compound & space group & case & method & tensile surface stress averaged over directions [N/m] \\
\hline
Ca2MnNbO6(010) surface & P2_1/c & outermost layer 2 O, subsurface Ca & r²SCAN & 0.1 \\